Calculated properties

Task: estimate the HSE06+SOC result for Ca$_2$BaSb$_2$ in #164.
Answer: intrinsic Seebeck coefficient at 900 K with DOS scattering -567 μV K⁻¹

Task: estimate the r2SCAN+SOC result for ordered InAs$_{0.5}$P$_{0.5}$ in #122 (remark: The undoped crystal's own electrons and holes change the coefficient by 10 μV/K or more up to 10¹⁸ per cm³ at 600 K and up to 10¹⁹ at 900 K, and the second set's often at heavier doping and lower temperature too. Those values hang on the gap, and on giving electrons and holes the same relaxation time. r2SCAN usually makes a gap too narrow. HSE06 gives these bands a gap of 0.88 eV).
Answer: intrinsic Seebeck coefficient at 300 K with DOS scattering -890 μV K⁻¹, intrinsic Seebeck coefficient at 600 K with DOS scattering -422 μV K⁻¹ and intrinsic Seebeck coefficient at 900 K with DOS scattering -266 μV K⁻¹

Task: estimate the r2SCAN+SOC result for AuKO$_2$ in #47.
Answer: intrinsic Seebeck coefficient at 900 K with DOS scattering -610 μV K⁻¹

Q: What does r2SCAN+SOC give for CuIn2PS2 in I-4m2 (remark: The undoped crystal's own electrons and holes change the coefficient by 10 μV/K or more up to 10¹⁸ per cm³ at 300 K, up to 10¹⁹ at 600 K and up to 10²⁰ at 900 K, and the second set's often at heavier doping and lower temperature too. Those values, of which some even have their sign reversed, hang on the gap, and on giving electrons and holes the same relaxation time. r2SCAN usually makes a gap too narrow. HSE06 gives these bands a gap of 0.97 eV)?
A: The intrinsic Seebeck coefficient at 300 K with DOS scattering is -307 μV K⁻¹, the intrinsic Seebeck coefficient at 600 K with DOS scattering is -141 μV K⁻¹ and the intrinsic Seebeck coefficient at 900 K with DOS scattering is -95 μV K⁻¹.

Task: estimate the HSE06+SOC result for TiSe$_3$ in #11.
Answer: intrinsic Seebeck coefficient at 600 K with DOS scattering 52 μV K⁻¹

Task: estimate the HSE06+SOC result for BiAlAsO6 in P-31c.
Answer: intrinsic Seebeck coefficient at 300 K with DOS scattering 7 μV K⁻¹, intrinsic Seebeck coefficient at 600 K with DOS scattering 9 μV K⁻¹ and intrinsic Seebeck coefficient at 900 K with DOS scattering 20 μV K⁻¹

Task: estimate the HSE06+SOC result for SnIn$_2$Te in #122.
Answer: intrinsic Seebeck coefficient at 300 K with DOS scattering -251 μV K⁻¹, intrinsic Seebeck coefficient at 600 K with DOS scattering -112 μV K⁻¹ and intrinsic Seebeck coefficient at 900 K with DOS scattering -77 μV K⁻¹

Task: estimate the r2SCAN+SOC result for TiGeO$_4$ in #65.
Answer: intrinsic Seebeck coefficient at 900 K with DOS scattering -764 μV K⁻¹

Task: estimate the r2SCAN+SOC result for Ag$_2$SrBaAs$_2$ in #164 (remark: The undoped crystal's own electrons and holes change the coefficient by 10 μV/K or more up to 10¹⁸ per cm³ at 600 K and up to 10¹⁹ at 900 K, and the second set's often at heavier doping and lower temperature too. Those values hang on the gap, and on giving electrons and holes the same relaxation time. r2SCAN usually makes a gap too narrow. HSE06 gives these bands a gap of 0.52 eV).
Answer: intrinsic Seebeck coefficient at 300 K with DOS scattering -384 μV K⁻¹ and intrinsic Seebeck coefficient at 600 K with DOS scattering -86 μV K⁻¹

Task: estimate the r2SCAN+SOC result for GeAsSe in Pnna.
Answer: intrinsic Seebeck coefficient at 900 K with DOS scattering -922 μV K⁻¹

Task: estimate the r2SCAN+SOC result for Ba4SbPO in I4mm (remark: The undoped crystal's own electrons and holes change the coefficient by 10 μV/K or more up to 10¹⁸ per cm³ at 900 K, and the second set's often at heavier doping and lower temperature too. Those values hang on the gap, and on giving electrons and holes the same relaxation time. r2SCAN usually makes a gap too narrow. HSE06 gives these bands a gap of 1.07 eV).
Answer: intrinsic Seebeck coefficient at 600 K with DOS scattering -328 μV K⁻¹ and intrinsic Seebeck coefficient at 900 K with DOS scattering -287 μV K⁻¹

Q: What does HSE06+SOC give for TeSe$_3$O in #1?
A: The intrinsic Seebeck coefficient at 900 K with DOS scattering is -262 μV K⁻¹.

Task: estimate the HSE06+SOC result for alpha-As2Te3 in C2/m.
Answer: intrinsic Seebeck coefficient at 300 K with DOS scattering -697 μV K⁻¹, intrinsic Seebeck coefficient at 600 K with DOS scattering -354 μV K⁻¹ and intrinsic Seebeck coefficient at 900 K with DOS scattering -242 μV K⁻¹

Task: estimate the r2SCAN+SOC result for cubic Ag2O in Pn-3m (remark: The undoped crystal's own electrons and holes change the coefficient by 10 μV/K or more up to 10¹⁹ per cm³ at 300 K, up to 10²⁰ at 600 K and up to 10²⁰ at 900 K, and the second set's often at heavier doping and lower temperature too. Those values, of which some even have their sign reversed, hang on the gap, and on giving electrons and holes the same relaxation time. r2SCAN usually makes a gap too narrow. HSE06 gives these bands a gap of 0.99 eV).
Answer: intrinsic Seebeck coefficient at 300 K with DOS scattering -123 μV K⁻¹, intrinsic Seebeck coefficient at 600 K with DOS scattering -147 μV K⁻¹ and intrinsic Seebeck coefficient at 900 K with DOS scattering -146 μV K⁻¹

Task: estimate the r2SCAN+SOC result for Ca3Ge2As4 in P21/c (remark: The undoped crystal's own electrons and holes change the coefficient by 10 μV/K or more up to 10¹⁸ per cm³ at 900 K, and the second set's often at heavier doping and lower temperature too. Those values hang on the gap, and on giving electrons and holes the same relaxation time. r2SCAN usually makes a gap too narrow. In the DFT code and without spin-orbit coupling, HSE06 gives these bands a gap of 1.22 eV).
Answer: intrinsic Seebeck coefficient at 600 K with DOS scattering 382 μV K⁻¹ and intrinsic Seebeck coefficient at 900 K with DOS scattering 184 μV K⁻¹

Task: estimate the r2SCAN+SOC result for HoSF in P4/nmm.
Answer: intrinsic Seebeck coefficient at 900 K with DOS scattering -877 μV K⁻¹

Task: estimate the HSE06+SOC result for Sr3GeO in Imma.
Answer: intrinsic Seebeck coefficient at 300 K with DOS scattering 334 μV K⁻¹, intrinsic Seebeck coefficient at 600 K with DOS scattering 102 μV K⁻¹ and intrinsic Seebeck coefficient at 900 K with DOS scattering 24 μV K⁻¹

Task: estimate the r2SCAN+SOC result for AgCuHgSiSe4 in I-4 (remark: The undoped crystal's own electrons and holes change the coefficient by 10 μV/K or more up to 10¹⁸ per cm³ at 300 K, up to 10¹⁹ at 600 K and up to 10²⁰ at 900 K, and the second set's often at heavier doping and lower temperature too. Those values, of which some even have their sign reversed, hang on the gap, and on giving electrons and holes the same relaxation time. r2SCAN usually makes a gap too narrow. HSE06 gives these bands a gap of 0.80 eV).
Answer: intrinsic Seebeck coefficient at 300 K with DOS scattering -194 μV K⁻¹, intrinsic Seebeck coefficient at 600 K with DOS scattering -90 μV K⁻¹ and intrinsic Seebeck coefficient at 900 K with DOS scattering -59 μV K⁻¹

Q: What does r2SCAN+SOC give for SnBa$_3$P$_3$ in #14 (remark: The undoped crystal's own electrons and holes change the coefficient by 10 μV/K or more up to 10¹⁸ per cm³ at 900 K, and the second set's often at heavier doping and lower temperature too. Those values hang on the gap, and on giving electrons and holes the same relaxation time. r2SCAN usually makes a gap too narrow. HSE06 gives these bands a gap of 1.37 eV)?
A: The intrinsic Seebeck coefficient at 600 K with DOS scattering is 443 μV K⁻¹ and the intrinsic Seebeck coefficient at 900 K with DOS scattering is 346 μV K⁻¹.

Q: What does r2SCAN+SOC give for Ba$_3$BN$_3$ in #123 (remark: The undoped crystal's own electrons and holes change the coefficient by 10 μV/K or more up to 10¹⁸ per cm³ at 600 K and up to 10¹⁹ at 900 K, and the second set's often at heavier doping and lower temperature too. Those values hang on the gap, and on giving electrons and holes the same relaxation time. r2SCAN usually makes a gap too narrow. HSE06 gives these bands a gap of 1.31 eV)?
A: The intrinsic Seebeck coefficient at 600 K with DOS scattering is -619 μV K⁻¹ and the intrinsic Seebeck coefficient at 900 K with DOS scattering is -433 μV K⁻¹.

Q: What does HSE06+SOC give for Ag5(AsO4)F2 in Amm2?
A: The intrinsic Seebeck coefficient at 600 K with DOS scattering is -947 μV K⁻¹ and the intrinsic Seebeck coefficient at 900 K with DOS scattering is -636 μV K⁻¹.

Task: estimate the r2SCAN+SOC result for RhNbGe in #216 (remark: The undoped crystal's own electrons and holes change the coefficient by 10 μV/K or more up to 10¹⁹ per cm³ at 900 K, and the second set's often at heavier doping and lower temperature too. Those values hang on the gap, and on giving electrons and holes the same relaxation time. HSE06 gives these bands a gap of 1.33 eV).
Answer: intrinsic Seebeck coefficient at 600 K with DOS scattering -685 μV K⁻¹ and intrinsic Seebeck coefficient at 900 K with DOS scattering -486 μV K⁻¹

Task: estimate the HSE06+SOC result for Ag$_5$LaBa$_2$Se$_6$ in #12.
Answer: intrinsic Seebeck coefficient at 900 K with DOS scattering -556 μV K⁻¹

Q: What does r2SCAN+SOC give for Ag$_4$CaF$_6$ in #1 (remark: The undoped crystal's own electrons and holes change the coefficient by 10 μV/K or more up to 10¹⁸ per cm³ at 600 K and up to 10¹⁹ at 900 K, and the second set's often at heavier doping and lower temperature too. Those values, of which some even have their sign reversed, hang on the gap, and on giving electrons and holes the same relaxation time. r2SCAN usually makes a gap too narrow. HSE06 gives these bands a gap of 2.35 eV; The holes are so heavy that they may hop rather than move in bands, which the calculation assumes)?
A: The intrinsic Seebeck coefficient at 600 K with DOS scattering is -828 μV K⁻¹ and the intrinsic Seebeck coefficient at 900 K with DOS scattering is -543 μV K⁻¹.